Simulation summary

r2SCAN+rVV10 predicts that Li2CaSiSe4 (I-42m) has a cell volume of 354.7 Å³ and a number of atoms in the cell of 16.
PBEsol gives Co2C (Pnnm) a cell volume of 53.24 Å³ and a number of atoms in the cell of 6.
CHGNet 0.3.0 (machine-learned potential) gives HfOS (F-43m) a cell volume of 189.9 Å³, a number of atoms in the cell of 12 and a volume per atom of 15.82 Å³.
RPBE predicts that TiMn2 Laves phase has a cell volume of 155.6 Å³ and a number of formula units Z of 4.
LDA+U predicts that Cd2SnCuO4 (P4mm) has a cell volume of 105.8 Å³ and a number of formula units Z of 1.
PBEsol predicts that TiNbFe4 (P-3m1) has a cell volume of 145.8 Å³, a number of formula units Z of 2 and a volume per atom of 12.15 Å³.
r2SCAN predicts that LiCuTi4S8 (F-43m) has a cell volume of 1013 Å³, a number of formula units Z of 4 and a volume per atom of 18.08 Å³.
r2SCAN predicts that Cd3HgO4 (Pm-3m) has a cell volume (8 atoms) of 107.0 Å³.
r2SCAN+D3(BJ) gives SbH (P21/m) a cell volume (Z = 2) of 83.35 Å³ and a volume per atom of 20.84 Å³.
HSE06+D3 predicts that Bi2O2Se (C2/m) has a cell volume (20 atoms) of 394.2 Å³.
r2SCAN+rVV10 predicts that Cs2AuBr (R-3m) has a cell volume (hexagonal axes) of 556.7 Å³, a number of formula units Z of 3 and a volume per atom of 46.39 Å³.
PBEsol gives CuPS3 (P42/mnm) a cell volume (Z = 4) of 407.9 Å³ and a volume per atom of 20.39 Å³.